Simulation summary

rhombohedral Pr(HCO2)3 in R3m | HSE06 | electronic permittivity 2.81 | refractive index 1.68 | birefringence 0.016 | reflectance below the gap 0.064 | electronic polarisability 12.1 Å³ per formula unit
orthorhombic Zn2SnSiN4 in Pmn2_1 | HSE06 | electronic permittivity 5.24 | refractive index 2.29 | birefringence 0.067 | reflectance below the gap 0.153 | electronic polarisability 13.1 Å³ per formula unit
monoclinic PtSe2O5 in C2/c | r²SCAN and r²SCAN+rVV10 | electronic permittivity 4.47 | ionic permittivity 2.27 | refractive index 2.11 | birefringence 0.247 | reflectance below the gap 0.128 | electronic polarisability 14.8 Å³ per formula unit
Ba3TeS2 in P-3m1 | HSE06 | electronic permittivity 4.70 | refractive index 2.17 | birefringence 0.017 | reflectance below the gap 0.136 | electronic polarisability 28.4 Å³ per formula unit